DFT results

| formula | symmetry | theory | result |
|---|---|---|---|
| SrNi$_3$Rh$_4$O$_{12}$ | Im$\bar{3}$ | r²SCAN+U | unscreened plasma energy of free electrons 1.86 eV; sunlight absorbed by an opaque piece 67 %; daylight through a 10 nm film 48 %; mean interband ε2 from 800 to 2500 nm 6.9 |
| Pd$_2$PtBi$_4$ | R$\bar{3}$m | r2SCAN meta-GGA | unscreened plasma energy of free electrons 6.12 eV; least unscreened plasma energy over polarisations 5.68 eV; lowest plasmon 13.60 eV; plasmonic quality −ε1/ε2 at 633 nm 0.80; sunlight absorbed by an opaque piece 29 %; daylight through a 10 nm film 26 % |
| Co$_2$Ir | P6/mmm | r2SCAN meta-GGA | unscreened plasma energy of free electrons 5.38 eV; least unscreened plasma energy over polarisations 4.58 eV; lowest plasmon 14.76 eV; plasmonic quality −ε1/ε2 at 633 nm 0.07; sunlight absorbed by an opaque piece 34 %; daylight through a 10 nm film 11 % |
| CaCu4ZnGa2 | R-3m | r2SCAN meta-GGA | unscreened plasma energy of free electrons 6.59 eV; least unscreened plasma energy over polarisations 4.54 eV; lowest plasmon 13.05 eV; plasmonic quality −ε1/ε2 at 633 nm 1.3; sunlight absorbed by an opaque piece 26 %; daylight through a 10 nm film 37 % |
| La$_4$Cu$_3$Sb$_8$ | P$\bar{4}$m2 | r²SCAN+rVV10 | unscreened plasma energy of free electrons 4.07 eV; least unscreened plasma energy over polarisations 0.95 eV; lowest plasmon 14.38 eV; sunlight absorbed by an opaque piece 47 %; daylight through a 10 nm film 33 %; width of hyperbolic range 0.26 eV |
| La$_4$GaAsSe$_2$ | P2/m | r²SCAN+rVV10 | unscreened plasma energy of free electrons 1.93 eV; least unscreened plasma energy over polarisations 1.87 eV; lowest plasmon 11.69 eV; sunlight absorbed by an opaque piece 62 %; daylight through a 10 nm film 54 %; width of hyperbolic range 0.00 eV |
| ZrCuSi | I4/mmm | r2SCAN meta-GGA | unscreened plasma energy of free electrons 4.19 eV; least unscreened plasma energy over polarisations 3.99 eV; lowest plasmon 17.63 eV; sunlight absorbed by an opaque piece 50 %; daylight through a 10 nm film 23 %; width of hyperbolic range 0.00 eV |
| rhombohedral molybdenum diboride | - | r2SCAN meta-GGA | unscreened plasma energy of free electrons 6.28 eV; least unscreened plasma energy over polarisations 5.58 eV; plasmonic quality −ε1/ε2 at 633 nm 0.03; sunlight absorbed by an opaque piece 43 %; daylight through a 10 nm film 28 %; width of hyperbolic range 0.00 eV |
| Sn4Bi2Sb | R-3m | r²SCAN+rVV10 | unscreened plasma energy of free electrons 6.30 eV; least unscreened plasma energy over polarisations 5.13 eV; lowest plasmon 5.03 eV; plasmonic quality −ε1/ε2 at 633 nm 2.5; sunlight absorbed by an opaque piece 12 %; daylight through a 10 nm film 16 % |
| Sc5Rh6Ga | Immm | r2SCAN meta-GGA | unscreened plasma energy of free electrons 3.23 eV; least unscreened plasma energy over polarisations 3.03 eV; lowest plasmon 12.21 eV; plasmonic quality −ε1/ε2 at 633 nm 0.33; sunlight absorbed by an opaque piece 43 %; daylight through a 10 nm film 40 % |
| Y$_2$SnSb | Cmcm | r²SCAN+rVV10 | unscreened plasma energy of free electrons 2.63 eV; least unscreened plasma energy over polarisations 2.03 eV; lowest plasmon 14.47 eV; sunlight absorbed by an opaque piece 56 %; daylight through a 10 nm film 31 %; width of hyperbolic range 0.00 eV |
| Ca$_3$Zn$_2$In | P4/mmm | r2SCAN meta-GGA | unscreened plasma energy of free electrons 5.85 eV; least unscreened plasma energy over polarisations 5.22 eV; lowest plasmon 11.52 eV; plasmonic quality −ε1/ε2 at 633 nm 0.39; sunlight absorbed by an opaque piece 32 %; daylight through a 10 nm film 35 % |
| Sr2AlGe3 | Fmmm | r2SCAN meta-GGA | unscreened plasma energy of free electrons 4.19 eV; least unscreened plasma energy over polarisations 2.28 eV; lowest plasmon 12.78 eV; sunlight absorbed by an opaque piece 48 %; daylight through a 10 nm film 36 %; width of hyperbolic range 0.00 eV |
| HfCo4Ag | F-43m | r2SCAN meta-GGA | unscreened plasma energy of free electrons 4.06 eV; lowest plasmon 8.90 eV; plasmonic quality −ε1/ε2 at 633 nm 0.36; sunlight absorbed by an opaque piece 37 %; daylight through a 10 nm film 25 %; mean interband ε2 from 800 to 2500 nm 52 |
| LaYRh$_2$Ga$_2$ | P$\bar{3}$m1 | r2SCAN meta-GGA | unscreened plasma energy of free electrons 4.51 eV; least unscreened plasma energy over polarisations 3.17 eV; lowest plasmon 13.30 eV; plasmonic quality −ε1/ε2 at 633 nm 0.11; sunlight absorbed by an opaque piece 39 %; daylight through a 10 nm film 27 % |
| Ti$_4$CSe$_5$ | C2/m | r2SCAN meta-GGA | unscreened plasma energy of free electrons 2.50 eV; least unscreened plasma energy over polarisations 1.15 eV; lowest plasmon 20.30 eV; sunlight absorbed by an opaque piece 57 %; daylight through a 10 nm film 41 %; width of hyperbolic range 0.08 eV |
| Y$_2$SnN | R$\bar{3}$m | r2SCAN meta-GGA | unscreened plasma energy of free electrons 3.86 eV; least unscreened plasma energy over polarisations 2.06 eV; lowest plasmon 13.34 eV; plasmonic quality −ε1/ε2 at 633 nm 0.19; sunlight absorbed by an opaque piece 46 % |
| Rb$_2$Na(CO$_3$)$_2$ | R$\bar{3}$m | r2SCAN meta-GGA | unscreened plasma energy of free electrons 0.77 eV; least unscreened plasma energy over polarisations 0.41 eV; lowest plasmon 0.48 eV; interband onset 1.32 eV; width of clear window above plasmon 0.84 eV; sunlight absorbed by an opaque piece 92 % |
| cupric selenide | F$\bar{4}$3m | r2SCAN meta-GGA | unscreened plasma energy of free electrons 5.78 eV; lowest plasmon 2.46 eV; width of clear window above plasmon 0.04 eV; plasmonic quality −ε1/ε2 at 633 nm 4.3; sunlight absorbed by an opaque piece 26 %; daylight through a 10 nm film 87 % |
| Co$_2$PtS$_4$ | Fd$\bar{3}$m | r2SCAN meta-GGA | unscreened plasma energy of free electrons 3.32 eV; sunlight absorbed by an opaque piece 50 %; daylight through a 10 nm film 24 %; mean interband ε2 from 800 to 2500 nm 14 |
| La$_3$N$_2$ | P$\bar{3}$m1 | r²SCAN+rVV10 | unscreened plasma energy of free electrons 3.06 eV; least unscreened plasma energy over polarisations 2.53 eV; lowest plasmon 11.67 eV; sunlight absorbed by an opaque piece 56 %; daylight through a 10 nm film 63 %; width of hyperbolic range 0.00 eV |
| Lu$_3$Pd$_4$ | R$\bar{3}$ | r2SCAN meta-GGA | unscreened plasma energy of free electrons 3.37 eV; least unscreened plasma energy over polarisations 3.29 eV; lowest plasmon 11.71 eV; plasmonic quality −ε1/ε2 at 633 nm 0.55; sunlight absorbed by an opaque piece 39 %; daylight through a 10 nm film 41 % |
| Y4Si7 | Pmm2 | r2SCAN meta-GGA | unscreened plasma energy of free electrons 3.25 eV; least unscreened plasma energy over polarisations 2.39 eV; lowest plasmon 15.91 eV; plasmonic quality −ε1/ε2 at 633 nm 0.08; sunlight absorbed by an opaque piece 41 %; daylight through a 10 nm film 23 % |
| LaSn$_2$S$_4$ | Cmcm | r²SCAN+rVV10 | unscreened plasma energy of free electrons 2.45 eV; least unscreened plasma energy over polarisations 1.88 eV; lowest plasmon 0.99 eV; width of clear window above plasmon 0.00 eV; sunlight absorbed by an opaque piece 67 %; daylight through a 10 nm film 40 % |
| Ca2Ag3InSn4 | P-4m2 | r2SCAN meta-GGA | unscreened plasma energy of free electrons 4.51 eV; least unscreened plasma energy over polarisations 1.57 eV; lowest plasmon 11.89 eV; sunlight absorbed by an opaque piece 42 %; daylight through a 10 nm film 20 %; width of hyperbolic range 0.55 eV |
| Ba2Ag4Ga3Sn | P-4m2 | r2SCAN meta-GGA | unscreened plasma energy of free electrons 4.05 eV; least unscreened plasma energy over polarisations 1.90 eV; lowest plasmon 10.49 eV; plasmonic quality −ε1/ε2 at 633 nm 0.67; sunlight absorbed by an opaque piece 34 %; daylight through a 10 nm film 31 % |
| LuIrSi | Pnma | r2SCAN meta-GGA | unscreened plasma energy of free electrons 2.48 eV; least unscreened plasma energy over polarisations 1.96 eV; lowest plasmon 19.09 eV; sunlight absorbed by an opaque piece 54 %; daylight through a 10 nm film 31 %; width of hyperbolic range 0.00 eV |
| Ba$_2$Ni$_2$Ag | Immm | r2SCAN meta-GGA | unscreened plasma energy of free electrons 2.94 eV; least unscreened plasma energy over polarisations 1.73 eV; lowest plasmon 8.52 eV; sunlight absorbed by an opaque piece 47 %; daylight through a 10 nm film 28 %; width of hyperbolic range 0.00 eV |
| Hf4CuZn | P4/mmm | r2SCAN meta-GGA | unscreened plasma energy of free electrons 3.46 eV; least unscreened plasma energy over polarisations 2.60 eV; lowest plasmon 15.59 eV; sunlight absorbed by an opaque piece 45 %; daylight through a 10 nm film 22 %; width of hyperbolic range 0.00 eV |
| Sr3Y3ScTe8 | R-3m | r²SCAN+rVV10 | unscreened plasma energy of free electrons 2.76 eV; least unscreened plasma energy over polarisations 2.46 eV; lowest plasmon 1.15 eV; width of clear window above plasmon 1.19 eV; sunlight absorbed by an opaque piece 73 %; daylight through a 10 nm film 78 % |
| SrRuRhAs$_2$ | I$\bar{4}$m2 | r2SCAN meta-GGA | unscreened plasma energy of free electrons 3.44 eV; least unscreened plasma energy over polarisations 2.54 eV; lowest plasmon 15.70 eV; sunlight absorbed by an opaque piece 53 %; daylight through a 10 nm film 30 %; width of hyperbolic range 0.00 eV |
| Sc3Zr3NiTe2 | P-62m | r2SCAN meta-GGA | unscreened plasma energy of free electrons 2.89 eV; least unscreened plasma energy over polarisations 1.93 eV; lowest plasmon 16.52 eV; plasmonic quality −ε1/ε2 at 633 nm 0.02; sunlight absorbed by an opaque piece 48 %; daylight through a 10 nm film 32 % |